| Formula | Symmetry | Case | Theory | Remark | Result | observed |
|---|---|---|---|---|---|---|
| (110)-oriented TaW$_{2}$Si$_{5}$ surface | P4/mmm | - | r2SCAN | - | γ$_{surf}$ 1.9 J/m^2 | - |
| Ca$_{2}$CrTaO$_{6}$ | C2/m | Pb$_{Cr}$, substitution level 1/4 | HSE06 | not the ground state; doubtful: it includes the strain energy of another functional's geometry | substitution energy E$_{sub}$ 6.4 eV | - |
| (100)-oriented TiVN$_{2}$ surface | P4/mmm | terminated by TiN over VN and, on the other side, terminated by VN over TiN | r2SCAN | - | average surface energy of the two slab faces 2.94 J/m^2; average tensile surface stress (τ$_{11}$ + τ$_{22}$)/2 2.2 N/m | - |
| MnTi3S6 | R-3 | - | r2SCAN | - | absolute value of the nuclear quadrupole coupling constant of sulfur 3.94 MHz; highest zero-field quadrupole resonance frequency of the S nuclei 2.00 MHz | - |
| greenockite (CdS) | - | W$_{Cd}$, substitution level 1/18 | r2SCAN | doubtful | total magnetization of the cell 0.250 Bohr magnetons; max. atomic spin moment m$_{s}$ 0.163 Bohr magnetons | - |
| TiMo$_{3}$As$_{4}$ | Pm | - | r2SCAN | - | ε$_{2}$^inter(3 eV) 16; ε$_{2}$^inter(5 eV) 14 | - |
| Hf$_{3}$Se$_{4}$ | C2/m | - | r2SCAN | - | G-modulus 43.7 GPa; E 112 GPa; Poisson's ratio 0.28; mass density 9.20 g/cm³; bulk modulus 85.3 GPa; A^U 0.84 | - |
| CsTl$_{2}$CaCl$_{5}$ | Immm | - | r2SCAN+rVV10 | - | calculated band gap 4.4 eV | - |
| chalcopyrite ZnSnP2 | I-42d | - | PET-OMAD, harmonic, on a structure that the potential relaxed and DFT didn't | without LO-TO splitting | highest-frequency Γ mode without LO–TO splitting 346 cm-1 | - |
| PtCu2 | Fm-3m | - | MACE-MPA-0 (machine-learned potential) | - | average volume per atom 17 Å3/atom | - |
| RbYSi2O6 | C2/c | - | r2SCAN shifted to the HSE06 gap | - | long-wavelength limit of the optical refractive index n$_{∞}$ 1.67; high-frequency dielectric constant ε$_{∞}$ 2.80; index of refraction n for 589 nm light 1.69; birefringence in the long-wavelength limit 0.039; double refraction for 589 nm light 0.041; ν$_{d}$ 67 | - |
| MgZrPdAu | F$\bar{4}$3m | - | r2SCAN | - | Fermi-level DOS including spin-orbit effects 0.60 per eV per atom | - |
| CuAl$_{2}$O$_{4}$ | I4$_{1}$/amd | temp. 600 K | r2SCAN | - | frequency ω at which the normalized cumulative κ$_{L}$ of 100 nm grains reaches 50% 162 cm-1; frequency ω at which the normalized cumulative κ$_{L}$ of 100 nm grains reaches 90% 497 cm-1 | - |
| (331)-oriented TlS surface | Fm$\bar{3}$m | - | r2SCAN | - | work function φ 4.4 eV | - |
| V$_{5}$Se$_{4}$S$_{4}$ | C2/m | - | r2SCAN | - | net magnetization 0.43 T | - |
| NdZnSbO | P4/nmm | n-type conduction | HSE06 | - | S (600 K, doping 1e+18 cm⁻³) -439 μV K⁻¹; S (600 K, doping 1e+19 cm⁻³) -250 μV K⁻¹; S (600 K, doping 1e+20 cm⁻³) -110 μV K⁻¹; S (600 K, doping 1e+21 cm⁻³) -79 μV K⁻¹ | - |
| Cd$_{5}$STe$_{4}$ | C2/m | - | r2SCAN | - | mean separation ⟨d⟩ between tellurium and its 6 closest neighbors 3.051 Å | - |
| (11$\bar{2}$0)-oriented La$_{6}$Ni$_{6}$P$_{16}$S surface | R3m | non-spin-polarized | r2SCAN | - | γ$_{surf}$ 1.1 J/m^2 | - |
| CsScSnBr6 | P312 | - | r2SCAN+rVV10 | - | distance to the convex hull 60 meV per atom; E$_{coh}$ per atom 3.51 eV/atom; mass density 3.58 g/cm³; spin-orbit-corrected formation energy per atom -1.579 eV/atom | - |
| I41md NbP(101) on Im-3m Cs(110) | - | - | r2SCAN+rVV10 | - | ideal work of separation 1.33 J/m^2; shortest interatomic distance across the interface 3.24 Å; work function of NbP minus that of Cs 3.31 eV | - |
| Cu2V2O7 | Fdd2 | at 300 K | r2SCAN | - | median group velocity of heat-carrying phonons 1.8 km/s | - |
| SnGeSi$_{6}$ | P$\bar{4}$2m | - | HSEsol | - | calculated band gap 0.6 eV | - |
| Fr$_{2}$CsI$_{3}$Cl$_{6}$ | C2/m | - | r2SCAN+D4 | - | energy of mixing ΔE$_{mix}$ (reference states: FrICl$_{2}$ and CsICl$_{2}$, both in space group R$\bar{3}$m) 0.398 meV per atom | - |
| monoclinic double perovskite Sr$_{2}$YbNbO$_{6}$ | - | - | r2SCAN | - | electron effective mass for density of states calculations 33 mₑ; N$_{c}$ at 300 K 4.8e+21 per cm³; ΔE to next CB (same spin) 0.00 eV; hole effective mass 17 mₑ; density-of-states mass m$_{d}$* for holes 13 mₑ; effective density of states in the valence band at 300 K 1.1e+21 per cm³ | - |
| BaSrPd$_{2}$Ga$_{2}$ | P$\bar{3}$m1 | - | r2SCAN | - | Ba 5d contribution to N(E$_{F}$) in states per eV per Ba atom 0.68; Sr 4d contribution to N(E$_{F}$) in states per eV per Sr atom 0.46; Pd 4d contribution to N(E$_{F}$) in states per eV per Pd atom 0.21; Ga 4s contribution to N(E$_{F}$) in states per eV per Ga atom 0.050; Ga 4p contribution to N(E$_{F}$) in states per eV per Ga atom 0.92 | - |
| Sn$_{2}$Si$_{2}$O$_{7}$ | P$\bar{1}$ | - | r2SCAN | - | distance to the convex hull 88 meV per atom; E$_{coh}$ per atom 5.57 eV/atom; mass density 4.88 g/cm³; spin-orbit-corrected formation energy per atom -2.319 eV/atom | - |
| PbSO$_{3}$ | Pnma | - | r2SCAN | - | G-modulus 23.2 GPa; E 61.6 GPa; Poisson's ratio 0.33; mass density 6.43 g/cm³; bulk modulus 58.9 GPa; A^U 0.44 | density = 6.468 g/cm³ |
| orthorhombic Ca2AuN | Cmcm | conduction-band electrons | HSE06 + SOC | - | S (900 K, doping 1e+21 cm⁻³) -57 μV K⁻¹ | - |
| GeTe$_{2}$ | Fdd2 | - | r2SCAN+rVV10 | - | shortest Ge–Te bond length 2.58 Å | - |
| Be(0001) deposited on YOF(0001) | - | - | r2SCAN+rVV10 with HSE06 band edges | - | Schottky barrier height for electrons 3.35 eV | - |
| Zr2Al2Si2C5 | R-3m | Ga substituting for Al, 12.5% Ga | HSE06 | doubtful: differences from other cells or methods may come from unequal k-meshes, smearings or other settings | density of states within about 0.4 eV of the Fermi energy 0.109 states/eV per atom | - |
| Ba$_{2}$Au$_{4}$In$_{2}$Al | I4/mmm | - | r2SCAN | - | shortest Au–Al bond length 2.58 Å; shortest Au–In bond length 2.94 Å; shortest Ba–Au bond length 3.40 Å | - |